DFT (PBEsol) run on Ge2O8PbSi in P3m1 finished: volume of the conventional unit cell (Z = 1) = 269.3 Å³
PBE+D3 run on InGaAlP3 in P3m1 finished: volume of the conventional unit cell (Z = 2) = 268.3 Å³
r2SCAN+D3(BJ) run on CP2V2 in C2/m finished: volume of the conventional unit cell = 113.2 Å³, number of atoms in the cell = 10
hybrid DFT (HSE06) run on Ga5PAs3Sb in Imm2 finished: volume of the conventional unit cell (20 atoms) = 470.5 Å³, volume per atom = 23.52 Å³
DFT (r2SCAN) run on CrIr6Nb in P-6m2 finished: volume of the conventional unit cell (Z = 1) = 114.6 Å³, volume per atom = 14.33 Å³
DFT (r2SCAN) run on F8Fr3Nb in I-42m finished: volume of the conventional unit cell = 488.9 Å³, number of atoms in the cell = 24, volume per atom = 20.37 Å³
DFT (r2SCAN) run on LaRu2Si2Y in P4mm finished: volume of the conventional unit cell (Z = 1) = 122.7 Å³
r2SCAN+rVV10 run on Bi2OSeSr5 in P4/mmm finished: volume of the conventional unit cell (Z = 1) = 286.3 Å³
DFT (PBEsol) run on AsAuCa in Amm2 finished: volume of the conventional unit cell = 133.1 Å³, number of formula units Z = 2
hybrid DFT (HSE06) run on Ba8O9Sr in I4/mmm finished: volume of the conventional unit cell (Z = 2) = 746.6 Å³
DFT (PBEsol) run on CGe2 in I4_1/amd finished: volume of the conventional unit cell (Z = 4) = 181.5 Å³
r2SCAN+U run on rhombohedral neodymium aluminum oxide finished: volume of the conventional unit cell (hexagonal axes) = 318.3 Å³, number of formula units Z = 6
MACE-MPA-0 (machine-learned potential) run on Bi2O6TiZn in R3 finished: volume of the conventional unit cell (hexagonal axes, 30 atoms) = 402.3 Å³
hybrid DFT (HSE06) run on MnPd2PtO6 in Cmmm finished: volume of the conventional unit cell = 221.3 Å³, number of formula units Z = 2, volume per atom = 11.07 Å³
PBE+U run on EuNi2Ga3 in Cmcm finished: volume of the conventional unit cell = 411.6 Å³, number of atoms in the cell = 24
MACE-MPA-0 (machine-learned potential) run on CoNiRuSi6 in P3m1 finished: volume of the conventional unit cell (Z = 1) = 124.3 Å³
DFT (r2SCAN) run on Au2BaInMg in I-4m2 finished: volume of the conventional unit cell = 256.9 Å³, number of formula units Z = 2
vdW-DF-cx run on H2O4Pb3 in P-42_1c finished: volume of the conventional unit cell (Z = 4) = 588.2 Å³, volume per atom = 16.34 Å³
DFT (r2SCAN) run on B3Co10Ge in Fm-3m finished: volume of the conventional unit cell = 1103 Å³, number of atoms in the cell = 112
WC run on BrC2N2Rb in C2/m finished: volume of the conventional unit cell = 350.6 Å³, number of formula units Z = 2, volume per atom = 29.22 Å³
DFT (r2SCAN) run on CsKRe2O8 in R-3m finished: volume of the conventional unit cell (hexagonal axes, 36 atoms) = 694.1 Å³, volume per atom = 19.28 Å³
DFT (PBEsol) run on F8K6Sr in R-3 finished: volume of the conventional unit cell (hexagonal axes) = 843.9 Å³, number of atoms in the cell = 45
DFT (r2SCAN) run on Mg2NiRu3Sn2 in F-43m finished: volume of the conventional unit cell = 1948 Å³, number of formula units Z = 16
DFT (PBEsol) run on K2LiSb in Cmcm finished: volume of the conventional unit cell (16 atoms) = 554.6 Å³, volume per atom = 34.66 Å³